At the LDA level, B2NAs [P-6m2] shows a unit cell volume (Z = 1) of 51.37 Å³.